Calculated properties

According to DFT (r2SCAN), Ge3MoN4 in Pnc2 has a formation energy of -0.24 eV per atom.
According to r2SCAN+D4, Ba6Au3SbAs2 in Immm, no. 71 has a formation energy of -1.11 eV per atom.
At the DFT-PBEsol level, K4Na2AsBi in P-6m2, no. 187 shows a formation energy of -0.37 eV per atom.
According to r2SCAN+rVV10, Sr4InS5 (strontium indium sulfide) in I4, no. 79 has a formation energy of -2.06 eV per atom.